Cs3MnBr5 (I4/mcm) by r2SCAN+U+rVV10 -> calculated Eg^dir 4.26 eV
Au1 Na5 O2 Se1 (P4/mmm) by HSE06 hybrid DFT -> calculated Eg^dir 3.04 eV, calculated band gap in the presence of spin-orbit coupling 2.67 eV, calculated spin-orbit-corrected direct band-gap energy 2.93 eV
calcio-olivine (dicalcium silicate) by GW (G0W0@r2SCAN) -> calculated Eg^dir 7.37 eV, quasiparticle renormalization factor Z at the VBM 0.80, quasiparticle residue at the bottom of the conduction band 0.86
antifluorite sodium selenide by revPBE -> calculated Eg^dir 2.07 eV
Ir1 O12 P3 Ta1 (P1) by r2SCAN meta-GGA -> calculated Eg^dir 0.39 eV
Ag3 F6 Ru1 (P21/c) by r2SCAN meta-GGA -> calculated Eg^dir 0.43 eV
Na1 Np1 O6 Sr2 (P21/c) by r2SCAN meta-GGA -> calculated Eg^dir 1.41 eV, calculated band gap in the presence of spin-orbit coupling 1.14 eV
Am1 Fr1 Te2 (R-3m) by HSE06 hybrid DFT -> calculated Eg^dir 0.90 eV